At the r2SCAN+SOC level, WVC2 (space group Pmm2) shows a formation energy from the elements of -0.16 eV atom⁻¹.
At the GGA-PBEsol level, ZnSnO3 (space group P4/mbm) shows a formation energy from the elements of -1.28 eV atom⁻¹.
At the r2SCAN+rVV10 level, CsSbO3 (space group R-3) shows a formation energy from the elements of -1.76 eV atom⁻¹.
At the r²SCAN level, InNb3(PO4)6 (space group R3) shows a formation energy from the elements of -2.55 eV atom⁻¹.
At the r²SCAN level, InNbO4 (space group Pnc2) shows a formation energy from the elements of -2.49 eV atom⁻¹.
According to r2SCAN+D4, orthorhombic CuFe2S3 has a formation energy from the elements of -0.58 eV atom⁻¹.
At the r²SCAN level, Y3Rh2PdIn3 (space group P-62m) shows a formation energy from the elements of -0.85 eV atom⁻¹.
At the SevenNet-l3i5 (machine-learned potential) level, NbCoMo4 (space group Cmm2) shows a formation energy from the elements of 0.02 eV atom⁻¹.
According to r2SCAN+rVV10, ordered In0.25Ga0.75Te (space group P3m1) has a formation energy from the elements of -0.40 eV atom⁻¹.
At the GGA-PBEsol level, TiSiC2 (space group P63mc) shows a formation energy from the elements of -0.09 eV atom⁻¹.
At the r²SCAN level, ordered CGe0.5Si2.5 (space group Pmm2) shows a formation energy from the elements of 0.18 eV atom⁻¹.
According to PET-MAD-S 1.6 (machine-learned potential), Cs2CaI2Cl2 (space group I4/mmm) has a formation energy from the elements of -2.18 eV atom⁻¹.
At the r²SCAN level, Rh2CrIn (space group Fm-3m) shows a formation energy from the elements of -0.32 eV atom⁻¹.
At the r2SCAN+rVV10 level, BaCoAsO6 (space group P312) shows a formation energy from the elements of -1.72 eV atom⁻¹.
According to r²SCAN, CaPt3Si2 (space group C2/m) has a formation energy from the elements of -0.95 eV atom⁻¹.
At the r2SCAN+rVV10 level, AuAlTe (space group C2/m) shows a formation energy from the elements of -0.34 eV atom⁻¹.